Computed values

compound & symmetry & case & theory & remark & result \\
\hline
amorphous Si61Al39 oxynitride with 47% N & - & - & r2SCAN+rVV10 & a learned potential made the glass & volumetric mass density 2.879 g/cc; Young's modulus (Y) 166.122 GPa; average cation coordination number 4.123; mean bond distance 1.757 Å; E$_{form}$ -2.090 eV per atom \\
U$_2$SO$_3$Cl$_4$ & R3m, rhombohedral & - & rVV10 & - & maximum zone-centre vibrational frequency of the computational cell 939.8 cm⁻¹ \\
C$_{32}$H$_{34}$N$_4$O$_6$ & P$\bar{1}$, triclinic & - & r2SCAN+rVV10 & - & mean Bader charge on carbon atoms 0.26 e; mean Bader charge on hydrogen atoms 0.09 e; mean Bader charge on oxygen atoms -1.21 e; mean Bader charge on nitrogen atoms -1.07 e \\
CsCrGe2Cl8 & P-3 & - & r2SCAN+U+rVV10 & - & energy above the convex hull 35 meV per atom; ρ$_{calc}$ 3.20 g/cc \\
Sr$_2$Pt$_5$Si$_3$ & Ibam, orthorhombic & - & r²SCAN & - & mean Bader charge on strontium atoms 1.44 e; mean Bader charge on platinum atoms -1.28 e; mean Bader charge on silicon atoms 1.17 e \\
Cs$_2$NaSbF$_6$ & R$\bar{3}$m, rhombohedral & - & r2SCAN + SOC & - & SOC-induced valence-band spin splitting 0.00 meV; valence-band spin-splitting constant 0.00 eV Å; CB spin splitting 0.00 meV; conduction-band spin-splitting constant α 0.00 eV Å \\
HfZr$_2$C & R$\bar{3}$m, rhombohedral & - & r²SCAN & - & modulus of elasticity in shear 72 GPa; Young's modulus (Y) 182 GPa \\
Zn$_3$BeO$_4$ & Pmn2$_1$, orthorhombic & $\mathrm{Li_{Zn}}$, site 2a at 0 0.15 0, in the growth that favours it most & r2SCAN with HSE06 band edges & further charges may be stable & formation energy for E$_F$ in the middle of the band gap 0.38 eV \\
Pb$_3$Pa$_2$Se$_8$ & C2/m, monoclinic & - & r2SCAN+rVV10 & - & Pa–Se nearest-neighbor distance 2.68 Å; Pb–Se nearest-neighbor distance 2.96 Å \\
C$_{20}$H$_{19}$NO$_4$S & P1, triclinic & - & r2SCAN+rVV10 & - & energy above the convex hull 190 meV per atom; atomization energy per atom 5.03 eV per atom; ρ$_{calc}$ 1.43 g/cc \\
cesium cyanate (CsOCN) & Ima2, orthorhombic & - & r²SCAN & - & modulus of elasticity in shear 8 GPa; Young's modulus (Y) 21 GPa \\
NaClF4 & I-4m2 & - & r2SCAN shifted to the HSE06 gap & - & static refractive index n(0) 1.62; optical dielectric constant 2.63; n at 589 nm 1.65; optical anisotropy Δn in the long-wavelength limit 0.451; birefringence at a wavelength of 589 nm 0.487; Abbe value 30 \\
Sr$_2$Rh$_2$Al & C2/c, monoclinic & - & r²SCAN & - & average imaginary part of the interband relative permittivity (800–2500 nm) 25 \\
Ca$_3$Ga$_2$As$_4$ & Pnnm, orthorhombic & - & r²SCAN & - & B$_0$ 51 GPa \\
samarium ditelluride (SmTe$_2$) & P4/nmm, tetragonal & hole transport & r2SCAN + SOC & The undoped crystal's own electrons and holes change the coefficient by 10 μV/K or more up to 10²⁰ per cm³ at 300 K, up to 10²¹ at 600 K and up to 10²¹ at 900 K, and the second set's often at heavier doping and lower temperature too. Those values hang on the overlap, and on giving electrons and holes the same relaxation time. r2SCAN can close a real gap & peak relaxation-time-normalized power factor at 300 K 0.095 ×10¹⁰ W/(m K² s); peak relaxation-time-normalized power factor at 600 K 0.15 ×10¹⁰ W/(m K² s); peak relaxation-time-normalized power factor at 900 K 0.15 ×10¹⁰ W/(m K² s) \\
Sc$_2$Au$_8$Al & Immm, orthorhombic & - & r²SCAN & - & ρλ along the worst axis 43.4 ×10⁻¹⁶ Ω m² \\